Computed values

formula  space group  functional  result
TaIrCu4  F-43m  PET-OMat-S (machine-learned potential)  volume of the unit cell 308.8 Å³; number of formula units Z 4; volume per atom 12.87 Å³
Ca₂LaGaN  Cmmm, #65  PET-MAD-S 1.6 (machine-learned potential)  unit-cell volume 237.0 Å³; number of atoms in the cell 10; volume per atom 23.70 Å³
VWO₅  I4mm, #107  CHGNet 0.3.0 (machine-learned potential)  unit cell volume (Z = 2) 243.3 Å³; volume per atom 17.38 Å³
rock-salt barium monosulfide  Fm3̄m, #225  optB88-vdW  volume of the unit cell (Z = 4) 265.2 Å³
Na₃CuAgAuC₆  Cm, #8  DFT-r2SCAN  cell volume V 426.9 Å³; number of formula units Z 2; volume per atom 17.79 Å³
Ba3SrTi4O12  I4mm  r²SCAN+rVV10  unit cell volume 502.0 Å³; number of atoms in the cell 40
GaOI  Pca2₁, #29  vdW-DF3-opt2  unit cell volume (Z = 4) 288.5 Å³; volume per atom 24.04 Å³
CdZn₄SSe₄  I4̄m2, #119  WC  volume of the unit cell 464.7 Å³; number of atoms in the cell 20
CrCl₂F  Immm, #71  r²SCAN+U+rVV10  conventional cell volume (Z = 2) 150.4 Å³
Zn₂SiGeP₃Sb  P1, #1  DFT-PBEsol  unit-cell volume (8 atoms) 168.2 Å³
PtTiF₇  Ama2, #40  HSE06+D3  volume of the conventional unit cell 997.2 Å³; number of atoms in the cell 72
RhAuGe₂  P3̄m1, #164  DFT-r2SCAN  cell volume (4 atoms) 69.68 Å³; volume per atom 17.42 Å³
wakefieldite (yttrium vanadate)  -  DFT-PBEsol  unit-cell volume 315.6 Å³; number of atoms in the cell 24
Pt₃AgCu₄  Pmm2, #25  PET-MAD-S 1.6 (machine-learned potential)  conventional cell volume 111.0 Å³; number of formula units Z 1; volume per atom 13.87 Å³
vanadium antimonate (VSbO₄)  Pnna, #52  r²SCAN+rVV10  conventional cell volume 294.2 Å³; number of atoms in the cell 24; volume per atom 12.26 Å³
AuAl  P4/nmm  r²SCAN+D4  conventional cell volume (Z = 2) 66.16 Å³
ScZrIr₂  P4/mmm, #123  DFT-r2SCAN  unit-cell volume 68.84 Å³; number of formula units Z 1; volume per atom 17.21 Å³
Rb₂NaRhI₄Br₂  C2/m, #12  DFT-r2SCAN  unit cell volume (Z = 2) 769.6 Å³; volume per atom 38.48 Å³
y-YPS  -  DFT-PBEsol  volume of the conventional unit cell (Z = 2) 280.2 Å³
CuAuSn  I4/mmm, #139  DFT-PBEsol  cell volume V 212.9 Å³; number of formula units Z 4; volume per atom 17.74 Å³
BaOsO₃  Pm3̄m, #221  DFT-r2SCAN  volume of the conventional unit cell (5 atoms) 65.40 Å³; volume per atom 13.08 Å³
CsRbGeBrCl₃  Imm2, #44  DFT-PBEsol  unit cell volume (Z = 2) 467.0 Å³; volume per atom 33.36 Å³
NaFeF₆  R3̄, #148  MS1  cell volume (hexagonal axes) 299.4 Å³; number of formula units Z 3
RbLi2YCl6  R-3  MACE-MPA-0 (machine-learned potential)  cell volume (hexagonal axes) 905.2 Å³; number of atoms in the cell 30